Calculated properties

formula, space group, system, functional, remark, result
Cs₂MnSn₃O₈, R3m, -, r²SCAN+U shifted to the HSE06 gap, -, calculated onset above band gap 2.11 eV; onset of direct absorption at 10 per μm 5.08 eV; direct absorption at 589 nm 0.00 per μm; efficiency of an ideal solar cell 0.5 μm thick by direct absorption 2.7 %
Ba₂Cd₂O₂SeS, P3m1, -, r²SCAN+rVV10, -, volume 24 Å³ per atom
Sc₂MgHfP₄, P2/m, -, r2SCAN, -, energy of formation -1.4 eV per atom
Ta₃W₂Rh, P4/mmm, -, r2SCAN, -, nearest neighbours (Ta–W) 2.75 Å; nearest neighbours (Ta–Rh) 2.79 Å
LiSr₂ScSi₂, Ibam, -, r2SCAN, -, energy above hull 0.0 meV/atom; cohesive energy 3.66 eV/atom; density 3.00 g/cm³
WO₂, Fm3̄m, "(110) surface plane, 8.6 Å film", HSE06, doubtful: it includes the strain energy of another functional's geometry, surface energy 0.8 J/m²
Hf₀.₃₃₃₃O₀.₆₆₆₇ glass, -, "platinum interstitial defect, mean over sites", r2SCAN, the same calculation in HSE06 failed its lab check; a learned potential made the glass, transition level above valence band (+4/+3) 0.58 eV; transition level above valence band (+3/+2) 0.50 eV; transition level above valence band (+2/+1) 2.02 eV; transition level above valence band (+1/0) 1.47 eV; transition level above valence band (0/-1) 3.73 eV; transition level above valence band (+4/+2) 0.54 eV
CaZr(SO₄)₃, R3c, -, r2SCAN, -, highest polar longitudinal frequency 1325 cm-1